r²SCAN with HSE06 band edges predicts that substitutional N on the Se site (N_Se) in cubic ordered ZnTe0.125Se0.875 in F-43m, No. 216 (at (0.5, 0.25, 0.25), Wyckoff 24g, synthesis conditions most conducive to this defect) has a defect formation enthalpy with the Fermi energy at midgap of 1.69 eV.
r²SCAN+U predicts that orthorhombic BaLa2MnO6 in Immm, No. 71 has a volume of 15.5 Å^3/atom.
LDA predicts that tetragonal In2Te5 (diindium pentatelluride) in I4/m, No. 87 has a frequency of the lowest Γ-point optical mode (negative values denote imaginary frequencies) of 41.50 cm-1.
r2SCAN gives Mg3Au4 in I4/mmm a mean atoms-in-molecules (AIM) charge on Mg of 1.63 e and a mean atoms-in-molecules (AIM) charge on Au of -1.22 e.
r²SCAN + spin-orbit coupling predicts that monoclinic TlCr3O8 in C2/m, No. 12 has a magnetocrystalline anisotropy coefficient of 0.040 MJ/m³ and a magnetic anisotropy energy (MAE) of 0.046 meV per magnetic atom.
r2SCAN predicts that orthorhombic Mg2Au3Zn2 in Cmmm, No. 65 has an E_f of -0.38 eV atom⁻¹.
r2SCAN predicts that orthorhombic Ba2In in Pnma, No. 62 has a volume of 44.7 Å^3/atom.
r²SCAN+D3(BJ) predicts that monoclinic PS2 in C2, No. 5 has a frequency of the lowest Γ-point optical mode (negative values denote imaginary frequencies) of 37.46 cm-1.
r2SCAN predicts that triclinic AgOF in P-1, No. 2 has an energy above the hull (EAH) of 48 meV/atom, an E_coh per atom of 2.93 eV atom⁻¹ and a crystal density of 5.28 g/cc.
DD-RSH-CAM gives substitutional Ni on the Cu site (Ni_Cu) in monoclinic Cu2SiS3 in Cc, No. 9 (crystallographic site 4a located at 0, 0.25, 0.5) a (+1/0) level relative to the valence band maximum of 1.50 eV and a (+1/0) level's depth below the conduction band minimum of 1.45 eV.
r2SCAN predicts that a self-localized electron in orthorhombic ordered Ba0.75Sr0.25O in Cmmm, No. 65 (remark: no self-trapped carrier was found) has an E_ST of 0.00 eV.
r2SCAN predicts that the 237Np Mössbauer spectrum of trigonal NaMgNpBr6 in P-31c, No. 163 has a neptunium isomer shift referenced to NpAl2 of 29 mm/s.
r²SCAN+rVV10 gives K2LiPbBr5 in Cmc21 an occupation n_3p per K atom of 6.0, an occupied K 3p band center relative to the valence band maximum of -12.13 eV, an occupation n_6s per Pb atom of 2.0, an occupied Pb 6s band center relative to the valence band maximum of -6.38 eV, an occupation n_6p per Pb atom of 1.4 and an occupation n_4p per Br atom of 5.6.
r2SCAN gives lenaite (silver iron sulfide) a first moment of the normalized silver partial phonon density of states of 70 cm-1, a first moment of the normalized iron partial phonon density of states of 200 cm-1 and a first moment of the normalized sulfur partial phonon density of states of 246 cm-1.
r²SCAN+U predicts that monoclinic Sr2Co(SeO3)2Cl2 in P2_1/c, No. 14 has a mean atoms-in-molecules (AIM) charge on Sr of 1.69 e, a mean atoms-in-molecules (AIM) charge on Co of 1.40 e, a mean atoms-in-molecules (AIM) charge on Se of 2.03 e, a mean atoms-in-molecules (AIM) charge on Cl of -0.77 e and a mean atoms-in-molecules (AIM) charge on O of -1.21 e.
r2SCAN gives hexagonal SrLa2Zn6 in P6/mmm, No. 191 a resistivity–mean free path product along the worst axis of 21.1 ×10⁻¹⁶ Ω m².
r2SCAN gives cubic Bi4Ge3O12 (bismuth germanate) in I-43d, No. 220 an energy above the hull (EAH) of 0.0 meV/atom, an E_coh per atom of 4.49 eV atom⁻¹, a crystal density of 7.06 g/cc and a spin-orbit-corrected formation energy per atom of -1.499 eV atom⁻¹. Experimentally, it has a density of 7.13 g/cm³ (298 K).
r2SCAN predicts that Hf4CN3 in R-3m has a TDDFT absorption depth at 30.4 nm of 6.2 nm, a TDDFT absorption depth at 58.4 nm of 6.7 nm, a reflectivity at 30.4 nm (TDDFT) of 3.92 % and a reflectivity at 58.4 nm (TDDFT) of 20.7 %.
HSE06 gives triclinic Cu3MnV4O14 in P1, No. 1 a computed direct band gap of 2.10 eV.
r2SCAN gives Sr3AlSn3 in C2/m a density of electronic states at ε_F of 0.25 per eV per atom.
r2SCAN predicts that Ag5Zn6 in Immm has a mean atoms-in-molecules (AIM) charge on Ag of -0.28 e and a mean atoms-in-molecules (AIM) charge on Zn of 0.24 e.
r²SCAN+rVV10 gives rhombohedral CsTlPb2Br6 in R3, No. 146 a mean atoms-in-molecules (AIM) charge on Cs of 0.87 e, a mean atoms-in-molecules (AIM) charge on Tl of 0.72 e, a mean atoms-in-molecules (AIM) charge on Pb of 1.20 e and a mean atoms-in-molecules (AIM) charge on Br of -0.67 e.
PBEsol predicts that trigonal ZnS (zinc sulfide) in P3m1, No. 156 has a conduction-band effective mass of 0.17 m_e. When ZnS (phase not stated) is measured, the electron mass is 0.28 m_e (300 K).
r2SCAN gives tetragonal Ba5PdAu4 in P4/mmm, No. 123 a computed band-gap energy of 0.00 eV.